First-principles data

Fe3Pb4 [C2/m] (with the lattice vectors of Fe3Sn4) was studied in PBEsol+DMFT, where its Sommerfeld coefficient γ equals 152.32 mJ/(mol K²). Within DFT-r2SCAN, SrCaIr4 [F-43m] is found to have a distance to the convex hull of 48 meV/atom, a cohesive energy of 5.81 eV per atom, a total DOS at the Fermi energy of 0.61 per eV per atom, a bare Sommerfeld coefficient of 8.70 mJ/(mol K²), a density of 13.47 g/cc and a DFT+SOC formation energy of -0.421 eV per atom. Within DFT-r2SCAN, half-Heusler ScPdSb is found to have a C_V at 50 K of 21.3 J/(mol K), a C_V at 100 K of 49.2 J/(mol K), a C_V at 200 K of 66.6 J/(mol K), a C_V at 298 K of 70.8 J/(mol K), a C_V at 600 K of 73.8 J/(mol K) and a C_V at 1000 K of 74.4 J/(mol K). Sr8Rh3TaO16 [I-4] was studied in DFT-r2SCAN, where its distance to the convex hull equals 2 meV/atom, its cohesive energy equals 5.53 eV per atom, its total DOS at the Fermi energy equals 0.24 per eV per atom, its bare Sommerfeld coefficient equals 15.4 mJ/(mol K²), its density equals 6.17 g/cc and its DFT+SOC formation energy equals -2.529 eV per atom. Within DFT-r2SCAN, Sc3CBr3 [P21/m] is found to have a distance to the convex hull of 3 meV/atom, a cohesive energy of 4.88 eV per atom, a total DOS at the Fermi energy of 0.28 per eV per atom, a bare Sommerfeld coefficient of 4.55 mJ/(mol K²) and a density of 4.32 g/cc. K2(HCO3)F·H2O [P21/m] was studied in DFT-r2SCAN, where its C_V at 50 K equals 50 J/(mol K), its C_V at 100 K equals 101 J/(mol K), its C_V at 200 K equals 142 J/(mol K), its C_V at 298 K equals 165 J/(mol K), its C_V at 600 K equals 209 J/(mol K) and its C_V at 1000 K equals 235 J/(mol K). AgGaSiSe4 [I-4] was studied in r2SCAN+rVV10, where its C_V at 50 K equals 62.3 J/(mol K), its C_V at 100 K equals 110.6 J/(mol K), its C_V at 200 K equals 148.4 J/(mol K), its C_V at 298 K equals 161.0 J/(mol K), its C_V at 600 K equals 170.8 J/(mol K) and its C_V at 1000 K equals 173.6 J/(mol K). Within DFT-r2SCAN, Y2CuGa [P4/mmm] is found to have a distance to the convex hull of 67 meV/atom, a cohesive energy of 4.18 eV per atom, a total DOS at the Fermi energy of 0.71 per eV per atom, a bare Sommerfeld coefficient of 6.72 mJ/(mol K²) and a density of 5.88 g/cc. Within DFT-r2SCAN, ScMgSb [P4/nmm] is found to have a distance to the convex hull of 92 meV/atom, a cohesive energy of 3.42 eV per atom, a total DOS at the Fermi energy of 0.51 per eV per atom, a bare Sommerfeld coefficient of 3.63 mJ/(mol K²), a density of 4.41 g/cc and a DFT+SOC formation energy of -0.654 eV per atom. Within DFT-r2SCAN, Ti2NbGe2 [P4/mbm] is found to have a distance to the convex hull of 19 meV/atom, a cohesive energy of 5.39 eV per atom, a total DOS at the Fermi energy of 0.47 per eV per atom, a bare Sommerfeld coefficient of 5.50 mJ/(mol K²) and a density of 6.87 g/cc. Within DFT-r2SCAN, LN-type ZnTiO3 is found to have a C_V at 50 K of 11.5 J/(mol K), a C_V at 100 K of 37.0 J/(mol K), a C_V at 200 K of 76.0 J/(mol K), a C_V at 298 K of 96.0 J/(mol K), a C_V at 600 K of 116.0 J/(mol K) and a C_V at 1000 K of 121.5 J/(mol K). hP6-WB2 was studied in DFT-r2SCAN, where its distance to the convex hull equals 0.0 meV/atom, its cohesive energy equals 7.15 eV per atom, its total DOS at the Fermi energy equals 0.11 per eV per atom, its bare Sommerfeld coefficient equals 0.75 mJ/(mol K²), its density equals 11.93 g/cc and its DFT+SOC formation energy equals -0.356 eV per atom. When WB2 (phase not stated) is measured, the density is 13 g/cm³. Within PBEsol+DMFT, V2CoNiSi2 [R-3m] is found to have a Sommerfeld coefficient γ of 57.162 mJ/(mol K²). Within DFT-r2SCAN, ZrNb3In2C2 [P3m1] is found to have a distance to the convex hull of 13 meV/atom, a cohesive energy of 6.23 eV per atom, a total DOS at the Fermi energy of 0.33 per eV per atom, a bare Sommerfeld coefficient of 6.24 mJ/(mol K²) and a density of 7.91 g/cc. AcTl2O [P4/nmm] was studied in r2SCAN+rVV10, where its distance to the convex hull equals 0.0 meV/atom, its cohesive energy equals 4.55 eV per atom, its total DOS at the Fermi energy equals 0.29 per eV per atom, its bare Sommerfeld coefficient equals 2.76 mJ/(mol K²), its density equals 10.46 g/cc and its DFT+SOC formation energy equals -1.731 eV per atom. FeCoAl [P3m1] was studied in r2SCAN, harmonic, where its vibrational contribution to the entropy at 298 K using the r²SCAN functional equals 74.1 J/(mol K), its highest q = 0 phonon frequency from the analytic part of the r2SCAN dynamical matrix equals 391 cm⁻¹, its most negative vibrational frequency with the r2SCAN meta-GGA (0 if all frequencies are real) equals 0 cm⁻¹, its softest optical mode frequency at the Γ point (r2SCAN, negative for an unstable mode) equals 177 cm⁻¹, its first moment of the normalized r2SCAN phonon density of states equals 241 cm⁻¹ and its zero-point energy E_ZP from r2SCAN phonons equals 44.8 meV/atom.